ZnSSe (Se fraction 0.8125)–GaAsP (P fraction 0.1875) heterointerface, pseudomorphic on Ge(110)
functional: HSE06+SOC
remark: this method failed a lab check: barrier for electrons
electron barrier from the first layer into the second: 0.044 eV